AlHf4GeC2 (space group P-6m2, #187) | r²SCAN (remark: metallic, and in good metals electrons carry most of the heat) | Pugh ratio (K/G): 1.39 | longitudinal sound velocity: 5.29 km s⁻¹ | S-wave velocity VS: 3.21 km s⁻¹ | average elastic wave velocity vm: 3.55 km s⁻¹ | θD: 417 K | minimal lattice thermal conductivity (k_min): 1.0 W/mK